DFT results

Compound; Symmetry; Method; Cell volume (10 atoms) [Å³]
monoclinic ordered W1.5Mo0.5TaBP; No. 6; DFT (PBEsol); 130.7